Simulation summary

| Crystal | Space group | Method | Remark | Result |
|---|---|---|---|---|
| Ni4TiSnO8 | F-43m, No. 216 | HSE06 | not the ground state | magnetic moment 8.00 μB/formula unit |
| CsNaAg4Te3 | P4/mmm, No. 123 | PBE | - | net magnetic moment 0.00 μB/formula unit |
| SrZnB4 | Cmmm, No. 65 | r2SCAN+rVV10 | - | magnetic moment per formula unit 0.00 μB |
| CoPd3 | Pm-3m, No. 221 | PBEsol | - | net magnetic moment 3.19 μB/formula unit |
| ScIn5S4 | P3m1, No. 156 | r2SCAN+rVV10 | - | net magnetic moment 0.00 μB/formula unit |
| GdSbSO2 | Cm, No. 8 | HSE06 | another spin order may be lower | magnetic moment 7.0 μB per formula unit |
| BaGa2O4 | P6_322, No. 182 | r2SCAN+rVV10 | - | net moment per formula unit 0.00 μB |
| Zr4MnCu | P4/mcc, No. 124 | r2SCAN | - | magnetic moment per formula unit 0.00 μB |
| Cs2KNiF6 | Fm-3m | r2SCAN | - | net magnetic moment 3.0 μB per formula unit |
| Sr4SnO6 | R-3c, No. 167 | r2SCAN | - | net magnetic moment 0.00 μB/formula unit |
| Fr2Ac3SbPo4 | R-3m | r2SCAN+rVV10 | - | magnetic moment 0.00 μB per formula unit |
| MoIn10S2 | P3m1, No. 156 | r2SCAN+rVV10 | - | total spin moment 0.00 μB/formula unit |